| formula | symmetry | method | result |
|---|---|---|---|
| In3GaTe2Se2 | Cm | PET-OMat-S+D3(BJ) (machine-learned potential) | unit cell volume 497.2 Å³; number of atoms in the cell 16; volume per atom 31.08 Å³ |
| MoNbAl2 | P4/mmm | PET-OMat-S (machine-learned potential) | unit cell volume 64.50 Å³; number of formula units Z 1 |
| Sr3Zn3Ga | P-1 | PET-MAD-S 1.6 (machine-learned potential) | unit cell volume (Z = 2) 387.5 Å³ |
| Ni2CuIn | I-4m2 | PBEsol | unit cell volume 102.3 Å³; number of atoms in the cell 8; volume per atom 12.79 Å³ |